First-principles data

RhAl (No. 131) was studied in PBEsol+DMFT, where its electronic specific heat coefficient equals 2.800 mJ/(mol K²).